| compound | space group | system | theory | remark | result |
|---|---|---|---|---|---|
| BAl4As4Sb | No. 119 | +4.5% shear strain between [100] and [001] | PET-OMAD-S+D3(BJ) (machine-learned potential) | - | E(ε) − E(0) 6.144 meV atom⁻¹; σ_shear 2.043 GPa |
| LaIn6 | No. 125 | - | MS-PBEl | doubtful: it includes the strain energy of another functional's geometry | E_f -0.3 eV atom⁻¹ |